Computed values

Task: estimate the r2SCAN result for a-Ga₀.₄₃Sn₀.₄Zn₀.₁₇O₁.₆₁ (remark: a learned potential made the glass).
Answer: total dielectric constant (electronic + ionic) 13.880

Task: estimate the r2SCAN result for amorphous Sb49Se51 (remark: a learned potential made the glass).
Answer: total dielectric constant (electronic + ionic) 28.355

Q: What does r2SCAN give for amorphous silicon boron oxynitride (B/(Si+B) = 0.18, N/(N+O) = 0.31) (remark: a learned potential made the glass)?
A: The total dielectric constant (electronic + ionic) is 4.804.

Task: estimate the r2SCAN result for amorphous Zr58Hf30La12 oxynitride with 27% N (remark: a learned potential made the glass).
Answer: total dielectric constant (electronic + ionic) 24.966